Calculated properties

Au3BaSi (#160); DFT-r2SCAN; Ba-5d N(EF) per eV per Ba atom: 0.45; Au-5d N(EF) per eV per Au atom: 0.044; Si-3p N(EF) per eV per Si atom: 0.19
BiPdSe (P213); DFT-r2SCAN; N(EF) with SOC: 0.43 per eV per atom
InPuCl5 (C2/c); r2SCAN+rVV10; net spin moment: 0.57 μB/atom
Cu8AgSe6 (#148); DFT-r2SCAN; density of electronic states at εF: 0.64 per eV per atom
2H-CuYO2 (#194); r2SCAN+rVV10; atomic volume: 15.2 Å^3/atom
MgBa3O (#221); DFT-r2SCAN; intrinsic resistivity at 300 K: 62.9 μΩ·cm
PdPt6Ag (Amm2); DFT-r2SCAN; density of electronic states at εF: 1.47 per eV per atom
Ba8P3NBr4 (#166); r2SCAN+rVV10; number of electrons in occupied 5p states per Ba atom: 6.0; centroid of the occupied Ba 5p PDOS (E_VBM = 0): -12.83 eV; number of electrons in occupied 3p states per P atom: 4.9; centroid of the occupied P 3p PDOS (E_VBM = 0): -0.50 eV; number of electrons in occupied 2p states per N atom: 4.8; centroid of the occupied N 2p PDOS (E_VBM = 0): -0.21 eV
Cu2Pd6Hf (#12); DFT-r2SCAN; free-carrier plasma energy without interband screening: 3.99 eV; lowest unscreened intraband plasma energy over electric-field directions: 3.58 eV; plasmonic quality factor −ε1/ε2 at 633 nm: 0.26; αs (opaque sample): 37 %; visible light transmittance of a 10 nm film: 22 %; hyperbolic window width: 0.00 eV
Ni3La2 (#166), (0001) surface; RPBE; N adsorption energy (RPBE): -1.74 eV
AgLa3GeS7 (#173); DFT-r2SCAN; root-mean-square displacement of silver along the c axis at 298 K: 0.137 Å; rms displacement of Ag perpendicular to c at 298 K: 0.099 Å; root-mean-square displacement of lanthanum along the c axis at 298 K: 0.089 Å; rms displacement of La perpendicular to c at 298 K: 0.087 Å; root-mean-square displacement of germanium along the c axis at 298 K: 0.076 Å; rms displacement of Ge perpendicular to c at 298 K: 0.090 Å
AgInS2O8 (#12), point defect V_Ag; r2SCAN with HSE06 band edges (remark: further charges may be stable); acceptor level (0/1-) above Ev: 1.32 eV; acceptor level (0/1-) below Ec: 2.99 eV
Mg2NF (#141), point defect V_N; r2SCAN with HSE06 band edges (remark: further charges may be stable); triple donor level (3+/2+) above Ev: 0.63 eV; triple donor level (3+/2+) below Ec: 2.97 eV; double donor level (2+/1+) above Ev: 1.24 eV; double donor level (2+/1+) below Ec: 2.36 eV; donor level (1+/0) above Ev: 3.56 eV; donor level (1+/0) below Ec: 0.04 eV
TaNbMo2 (C2/m); DFT-r2SCAN; intrinsic resistivity at 300 K: 6.1 μΩ·cm
GaIrLi2 (#216), electrons in the conduction band; HSE06+SOC; thermoelectric power at 600 K and a carrier density of 1e+18 cm⁻³: -7 uV/K; thermoelectric power at 600 K and a carrier density of 1e+19 cm⁻³: -7 uV/K; thermoelectric power at 600 K and a carrier density of 1e+20 cm⁻³: -7 uV/K; thermoelectric power at 600 K and a carrier density of 1e+21 cm⁻³: -6 uV/K
InZnPdY (#216); DFT-r2SCAN; mean Bader charge on yttrium atoms: 1.61 e; mean Bader charge on palladium atoms: -1.16 e; mean Bader charge on zinc atoms: -0.41 e; mean Bader charge on indium atoms: -0.04 e